Crystal; Space group; Theory; Result; experiment
NaCu(IO3)3; P-1; DFT (r2SCAN); "E_above_hull 0.0 meV/atom; crystal binding energy relative to isolated atoms 3.05 eV atom⁻¹; crystallographic density D_x 4.87 g/cm^3; SOC-corrected formation energy -0.590 eV atom⁻¹"; -
Cs3Y3PuO8; No. 166; r2SCAN+U; "E_above_hull 17 meV/atom; crystallographic density D_x 5.81 g/cm^3"; -
Ba13Sn8Si6As22; No. 121; r2SCAN+rVV10; "E_above_hull 0.0 meV/atom; crystal binding energy relative to isolated atoms 3.98 eV atom⁻¹; crystallographic density D_x 5.29 g/cm^3; SOC-corrected formation energy -0.858 eV atom⁻¹"; -
caesium bismuth bromide perovskite; -; r2SCAN+rVV10; "E_above_hull 0.0 meV/atom; crystal binding energy relative to isolated atoms 2.91 eV atom⁻¹; crystallographic density D_x 4.82 g/cm^3; SOC-corrected formation energy -1.372 eV atom⁻¹"; density 4.65 g/cm³
C17H9ClN2O2; P-1; r2SCAN+rVV10; "E_above_hull 276 meV/atom; crystal binding energy relative to isolated atoms 5.54 eV atom⁻¹; crystallographic density D_x 1.59 g/cm^3"; -
Rb6Sn5I6F10; C2/m; r2SCAN+rVV10; "E_above_hull 0.0 meV/atom; crystal binding energy relative to isolated atoms 3.63 eV atom⁻¹; crystallographic density D_x 4.46 g/cm^3; SOC-corrected formation energy -2.139 eV atom⁻¹"; -
CaTi4O8; C2/m; r2SCAN+U; "E_above_hull 94 meV/atom; crystallographic density D_x 3.45 g/cm^3"; -
TiV3(PO4)6; R3; r2SCAN+U; "E_above_hull 29 meV/atom; crystallographic density D_x 2.94 g/cm^3"; -